First-principles data

Calculations on Sr3PdGa10O20 (space group C2/m) with r²SCAN yield a Fröhlich electron-phonon coupling parameter for holes of 10.2 and an average LO phonon energy of 43 meV. Calculations on La2InSi2 (space group Immm, no. 71) with GGA-PBEsol yield a wavenumber of the lowest-lying optical phonon at the Brillouin zone centre (negative if imaginary) of 93.21 1/cm, a λ of 0.411 and an electron mean free path (EMFP) at 300 K of 5.358 nm. Calculations on Ti2V2Co (space group I4/mmm, no. 139) with r²SCAN yield a mean atoms-in-molecules (AIM) basin volume for Ti of 11.1 Å³, a mean atoms-in-molecules (AIM) basin volume for V of 14.7 Å³ and a mean atoms-in-molecules (AIM) basin volume for Co of 18.1 Å³. With r²SCAN, we obtain for ZrTi3As2 (space group I4mm, no. 107) an average QTAIM charge of Zr of 1.31 e, an average QTAIM charge of Ti of 0.86 e and an average QTAIM charge of As of -1.94 e.